Simulation summary

At the DFT-HSE06 level, a Cd-on-Ti substitution (Cd_Ti) in amorphous Ti₃₃.₃₃O₆₆.₆₇ (remark: this method failed its lab check; a learned potential made the glass) shows a standard deviation of the (0/-2) charge transition level above the VBM across sites of 0.15 eV.